Simulation summary

compound  symmetry  method  result
lithium barium neptunium oxide (Li$_2$Ba$_3$NpO$_6$)  C2/m, monoclinic  r2SCAN  shortest Li–O bond length 1.87 angstrom; shortest Np–O bond length 2.14 angstrom; shortest Ba–O bond length 2.70 angstrom
thallium tantalum oxide (Tl$_3$Ta$_2$O$_6$)  P6$_3$/mcm, hexagonal  r²SCAN+rVV10  633 nm reflectivity contrast between light polarizations 39 points
ordered GeSe$_{0.25}$S$_{0.75}$  P-1, triclinic  r²SCAN+rVV10  bulk modulus K 30 GPa
CaFe$_2$Si$_4$O$_{12}$  C2, monoclinic  r²SCAN+U shifted to the HSE06 gap  zero-frequency electronic refractive index 1.76; ε$_∞$ 3.10; n(589 nm) 1.79; birefringence Δn at long wavelengths 0.038; birefringence at 589 nm 0.045; Abbe number 31
KGd(SO$_4$)$_2$  P-1, triclinic  r2SCAN  number of electrons in occupied 3p states per K atom 6.0; occupied K 3p band center relative to the valence band maximum -10.82 eV; number of electrons in occupied 5d states per Gd atom 1.1; occupied Gd 5d band center relative to the valence band maximum -4.16 eV; number of electrons in occupied 4f states per Gd atom 7.1; occupied Gd 4f band center relative to the valence band maximum -2.64 eV
zinc vanadium selenide (ZnV$_2$Se$_4$)  I4$_1$/amd, tetragonal  r2SCAN  average volume per atom 21.1 Å^3/atom
AgNbO3/CaSnO3 on SrTiO3(001)  -  a dielectric-dependent hybrid + SOC  valence band discontinuity ΔE$_v$ (positive if higher in AgNbO$_3$) 1.65 eV; calculated band gap E$_g$ of AgNbO$_3$ 2.18 eV; calculated band gap E$_g$ of CaSnO$_3$ 5.19 eV
Ba$_2$Y$_2$CuPtO$_8$  Pnma, orthorhombic  r2SCAN  shortest Cu–O bond length 1.97 angstrom; shortest Pt–O bond length 2.02 angstrom; shortest Y–O bond length 2.24 angstrom; shortest Ba–O bond length 2.63 angstrom